Compound & Symmetry & Case & Functional & Remark & Result \\
\hline
CGe₂O₂ & I4̄m2, No. 119 & ultrathin sheet, 2 layers thick & PBE+D3(BJ) & - & surface ionization energy 7.53 eV \\
ordered AlP₀.₆Sb₀.₄ (112̄0) surface & R3m, No. 160 & 8.2 Å thick & optB88-vdW & - & surface ionization energy 5.14 eV \\
ordered NaBr₀.₅Cl₀.₅ (110) surface & P4/mmm, No. 123 & 14.4 Å thick & PBE0@PBE & - & surface ionization energy 7.86 eV \\
AlAs₂CuLi₂ (112̄0) surface & R3m, No. 160 & 8.3 Å thick & PW91 & - & surface ionization energy 3.91 eV \\
Br₂FeGaO₂ & - & ultrathin sheet & DFT (PBEsol) & doubtful & ionization potential 6.28 eV \\
ordered Mg₀.₅Zn₀.₅S₀.₅Se₀.₅ (112̄0) surface & P3m1, No. 156 & 8.1 Å thick & revPBE+D3(BJ) & - & surface ionization energy 6.08 eV \\
1T-HfS₂ & P3̄m1, No. 164 & ultrathin sheet, 3 layers thick & r2SCAN+D3(BJ) & - & surface ionization energy 6.68 eV \\
As₂CaGa₂ (112̄0) surface & R3̄m, No. 166 & 4.0 Å thick & hybrid DFT (HSE06) & - & surface ionization energy 4.38 eV \\
Bi₂GeTe₄ & - & ultrathin sheet, uniaxial Δa/a_0 = +1%, with a the shortest lattice vector & DFT (PBEsol) & doubtful: the k-points may have missed a band edge, or a crossing of bands & ionization potential 5.18 eV \\
ClLi₄N (112̄0) surface & R3̄m, No. 166 & 5.4 Å thick & DFT (r2SCAN) & - & surface ionization energy 3.03 eV \\
zincblende AlP (110) surface & F4̄3m, No. 216 & 7.7 Å thick & DFT (r2SCAN) & - & surface ionization energy 6.06 eV \\
Al₂Ba₃H₄Si₂ (0001) surface & R3̄m, No. 166 & - & r2SCAN+rVV10 & - & surface ionization energy 4.00 eV \\